According to r2SCAN meta-GGA, Co5LaP2 (space group Immm) has a Drude plasma energy ħΩ_p of 2.79 eV, a √⟨v_F²⟩ of 2.42 ×10⁵ m/s, a resistivity–mean free path product (ρλ) of 16.6 ×10⁻¹⁶ Ω m², a ħω_p,min of 2.43 eV, a highest plasma frequency ωp in any direction of 3.15 eV and a resistivity–mean free path product along the best axis of 12.7 ×10⁻¹⁶ Ω m².
At the r²SCAN+rVV10 with HSE06 band edges level, cubic SrF2(110) grown on hexagonal MoS2(0001), fit 2 shows a VBM of the film relative to the substrate of -3.06 eV and a CBM of the film relative to the substrate of 4.56 eV.